Simulation summary

crystal, symmetry, theory, result
Ca7H12Cl2, P-6, r2SCAN + SOC, valence-band spin-splitting energy 0.00 meV; spin splitting of the conduction band 4 meV
PdSi2, Fm-3m, r²SCAN, ΔEf -0.15 eV per atom